{"formula": "Ba1 Ca1 N1", "sg": "P3m1", "xc": "r2SCAN+rVV10", "unit-cell volume (3 atoms) [Å³]": 85.89}
{"formula": "Mg1 Pb1 S2", "sg": "P6_3mc", "xc": "rVV10", "unit-cell volume (Z = 2) [Å³]": 210.3}
{"formula": "Al2 Ge1 O5", "sg": "Cmcm", "xc": "rigid-ion Morse (force field)", "remark": "doubtful: it relaxed to a cell whose proportions differ from the given one's by over 8%", "unit-cell volume (Z = 4) [Å³]": 313.0, "volume per atom [Å³]": 9.783}
{"formula": "Cu1 K1 Li2 S2", "sg": "P-6m2", "xc": "DFT (PBEsol)", "unit-cell volume (6 atoms) [Å³]": 105.8}
{"formula": "Ba1 Ca1 N1 Sb1 Sr1", "sg": "Pmmm", "xc": "DFT (PBEsol)", "unit-cell volume (Z = 1) [Å³]": 136.8, "volume per atom [Å³]": 27.36}
{"formula": "CsSrBr3", "sg": "Pnma", "xc": "DFT (r2SCAN)", "unit-cell volume (20 atoms) [Å³]": 785.6, "volume per atom [Å³]": 39.28}
{"formula": "Ge4 Nb1 Ti1", "sg": "F222", "xc": "PET-MAD-S 1.6 (machine-learned potential)", "unit-cell volume [Å³]": 382.5, "number of formula units Z": 4, "volume per atom [Å³]": 15.94}
{"formula": "Lu5 O12 Tl1 W1", "sg": "P1", "xc": "DFT (PBEsol)", "unit-cell volume [Å³]": 243.6, "number of formula units Z": 1, "volume per atom [Å³]": 12.82}
{"formula": "Al1 Ga1 P2", "sg": "P3m1", "xc": "DFT (PBEsol)", "unit-cell volume (4 atoms) [Å³]": 81.18}
{"formula": "CdHgZn2S3Se", "sg": "Cm", "xc": "SOGGA11", "unit-cell volume [Å³]": 402.0, "number of formula units Z": 2}
{"formula": "InGa3N4", "sg": "P3m1", "xc": "DFT (LDA)", "unit-cell volume [Å³]": 97.53, "number of formula units Z": 1}
{"formula": "Mn1 Sn2", "sg": "I4/mcm", "xc": "DFT (r2SCAN)", "remark": "doubtful: the k-mesh, or the interpolation on it, may be too coarse", "unit-cell volume [Å³]": 251.5, "number of atoms in the cell": 12, "volume per atom [Å³]": 20.96}
{"formula": "Fe8 N7", "sg": "R-3m", "xc": "DFT (r2SCAN)", "unit-cell volume (hexagonal axes) [Å³]": 489.1, "number of atoms in the cell": 45}
{"formula": "Ag1 In1 O8 Te2", "sg": "C2/m", "xc": "r2SCANh", "unit-cell volume (24 atoms) [Å³]": 381.5}
{"formula": "Bi1 La1 Lu1 P1", "sg": "R3m", "xc": "DFT (r2SCAN)", "unit-cell volume (hexagonal axes, Z = 3) [Å³]": 341.2, "volume per atom [Å³]": 28.43}
{"formula": "Al1 Hf2 N1 Si2 Zr3", "sg": "C2/c", "xc": "DFT (r2SCAN)", "unit-cell volume (36 atoms) [Å³]": 616.7}
{"formula": "BaB2SiTe6", "sg": "P1", "xc": "DFT (r2SCAN)", "unit-cell volume (10 atoms) [Å³]": 295.8}
{"formula": "C1 Ga1 Zr2", "sg": "R-3m", "xc": "PET-OMAD-S (machine-learned potential)", "unit-cell volume (hexagonal axes, 12 atoms) [Å³]": 197.5}
{"formula": "Mo1 Re2 Ti1", "sg": "Fm-3m", "xc": "DFT (PBEsol)", "unit-cell volume (Z = 4) [Å³]": 236.8}
{"formula": "F2 O6 P2 Zr1", "sg": "P-3m1", "xc": "r2SCAN+D4", "unit-cell volume (Z = 1) [Å³]": 151.0}
{"formula": "Ba2 Cr1 O6 Re1", "sg": "Fm-3m", "xc": "DFT (PBEsol)", "remark": "doubtful", "unit-cell volume (40 atoms) [Å³]": 494.8}
{"formula": "La6Au2Zn", "sg": "Immm", "xc": "DFT (r2SCAN)", "unit-cell volume (36 atoms) [Å³]": 1119, "volume per atom [Å³]": 31.08}
{"formula": "orthorhombic ZnSiN2", "xc": "DFT (PBEsol)", "unit-cell volume [Å³]": 164.5, "number of atoms in the cell": 16}
{"formula": "S1 Se1 Te2 Zn4", "sg": "Pm", "xc": "DFT (PBEsol)", "unit-cell volume [Å³]": 193.6, "number of atoms in the cell": 8}
{"formula": "F3 Fr1 Mn1", "sg": "P6_3/mmc", "xc": "r2SCAN+U", "unit-cell volume [Å³]": 200.3, "number of atoms in the cell": 10}
{"formula": "C4 Si3 Ta1", "sg": "Pm", "xc": "DFT (PBEsol)", "unit-cell volume [Å³]": 124.0, "number of formula units Z": 1}
{"formula": "Ba1 Cl4 Pd1", "sg": "Pbcn", "xc": "r2SCAN+rVV10", "unit-cell volume (Z = 4) [Å³]": 636.7}
{"formula": "Nb5 Pt2 Ta3", "sg": "Amm2", "xc": "DFT (r2SCAN)", "unit-cell volume [Å³]": 348.2, "number of formula units Z": 2}
{"formula": "Au1 Rb1 Se3 Sn1", "sg": "C2/m", "xc": "r2SCAN+rVV10", "unit-cell volume (24 atoms) [Å³]": 768.7}
{"formula": "SrPb4Se4S", "sg": "Immm", "xc": "hybrid DFT (HSE06)", "unit-cell volume (Z = 2) [Å³]": 581.7}
{"formula": "BaPb2O5", "sg": "C2/c", "xc": "r2SCAN+rVV10", "unit-cell volume (Z = 4) [Å³]": 535.7, "volume per atom [Å³]": 16.74}
{"formula": "TiMoSi6C8", "sg": "R3m", "xc": "DFT (r2SCAN)", "unit-cell volume (hexagonal axes) [Å³]": 527.5, "number of formula units Z": 3}